CuInZrSeS₂ (space group Cmcm) by HSE06 hybrid DFT => computed minimum direct band gap 1.15 eV, computed Eg^SOC 1.05 eV